At the DFT-r2SCAN level, Nb₂Pd₉Ga (P4/mmm, No. 123) shows a formation energy relative to the convex hull of 44 meV per atom, a cohesion energy of 4.81 eV/atom, a total DOS at the Fermi energy of 0.76 per eV per atom, a band-structure Sommerfeld coefficient γ_band of 21.4 mJ/(mol K²) and a crystal density of 11.12 g/cm^3. At the DFT-r2SCAN level, Mn₂RhSi (I-4m2, No. 119) shows a formation energy relative to the convex hull of 72 meV per atom, a cohesion energy of 4.63 eV/atom, a total DOS at the Fermi energy of 0.51 per eV per atom, a band-structure Sommerfeld coefficient γ_band of 4.80 mJ/(mol K²) and a crystal density of 7.59 g/cm^3. According to DFT-r2SCAN, V₂Pd₈Cu (C2/m, No. 12) has a formation energy relative to the convex hull of 31 meV per atom, a cohesion energy of 4.39 eV/atom, a total DOS at the Fermi energy of 0.75 per eV per atom, a band-structure Sommerfeld coefficient γ_band of 19.4 mJ/(mol K²) and a crystal density of 10.64 g/cm^3. According to DFT-r2SCAN, KTc(PO₄)₂ (R-3, No. 148) has a formation energy relative to the convex hull of 38 meV per atom, a cohesion energy of 5.19 eV/atom, a total DOS at the Fermi energy of 0.10 per eV per atom, a band-structure Sommerfeld coefficient γ_band of 2.9 mJ/(mol K²) and a crystal density of 3.25 g/cm^3. According to r2SCAN+rVV10, Sc₂ZrTe₄ (C2/m, No. 12) has a formation energy relative to the convex hull of 30 meV per atom, a cohesion energy of 4.80 eV/atom, a total DOS at the Fermi energy of 0.23 per eV per atom, a band-structure Sommerfeld coefficient γ_band of 3.85 mJ/(mol K²), a crystal density of 5.82 g/cm^3 and a formation energy E_f calculated with spin–orbit coupling (SOC) of -1.298 eV/atom. According to r2SCAN+rVV10, Ag₂SiTe₃ (Imm2, No. 44) has a formation energy relative to the convex hull of 40 meV per atom, a cohesion energy of 3.16 eV/atom, a total DOS at the Fermi energy of 0.12 per eV per atom, a band-structure Sommerfeld coefficient γ_band of 1.74 mJ/(mol K²), a crystal density of 5.79 g/cm^3 and a formation energy E_f calculated with spin–orbit coupling (SOC) of -0.038 eV/atom. According to DFT-r2SCAN, SrMg3Pd2 (P6/mmm) has a formation energy relative to the convex hull of 40 meV per atom, a cohesion energy of 3.02 eV/atom, a total DOS at the Fermi energy of 0.40 per eV per atom, a band-structure Sommerfeld coefficient γ_band of 5.64 mJ/(mol K²) and a crystal density of 4.70 g/cm^3. According to r2SCAN+rVV10, Ba12RhPt5 (C2/m) has a formation energy relative to the convex hull of 1 meV per atom, a cohesion energy of 4.10 eV/atom, a total DOS at the Fermi energy of 0.40 per eV per atom, a band-structure Sommerfeld coefficient γ_band of 16.9 mJ/(mol K²), a crystal density of 5.74 g/cm^3 and a formation energy E_f calculated with spin–orbit coupling (SOC) of -0.544 eV/atom. At the DFT-r2SCAN level, V₃Ni₆Ga (P2₁/m, No. 11) shows a formation energy relative to the convex hull of 41 meV per atom, a cohesion energy of 4.70 eV/atom, a total DOS at the Fermi energy of 0.79 per eV per atom, a band-structure Sommerfeld coefficient γ_band of 18.6 mJ/(mol K²) and a crystal density of 8.35 g/cm^3. At the DFT-r2SCAN level, PtAg₆Au₅ (C2/m, No. 12) shows a formation energy relative to the convex hull of 24 meV per atom, a cohesion energy of 3.39 eV/atom, a total DOS at the Fermi energy of 0.26 per eV per atom, a band-structure Sommerfeld coefficient γ_band of 7.4 mJ/(mol K²), a crystal density of 14.75 g/cm^3 and a formation energy E_f calculated with spin–orbit coupling (SOC) of -0.052 eV/atom. According to DFT-r2SCAN, Pd3Cu2Ga (Cmmm) has a formation energy relative to the convex hull of 14 meV per atom, a cohesion energy of 4.20 eV/atom, a total DOS at the Fermi energy of 0.27 per eV per atom, a band-structure Sommerfeld coefficient γ_band of 3.78 mJ/(mol K²) and a crystal density of 10.55 g/cm^3. At the DFT-r2SCAN level, ScHf₂Pt₉ (P4/mmm, No. 123) shows a formation energy relative to the convex hull of 0.0 meV per atom, a cohesion energy of 6.81 eV/atom, a total DOS at the Fermi energy of 0.32 per eV per atom, a band-structure Sommerfeld coefficient γ_band of 8.9 mJ/(mol K²), a crystal density of 18.7 g/cm^3 and a formation energy E_f calculated with spin–orbit coupling (SOC) of -1.128 eV/atom.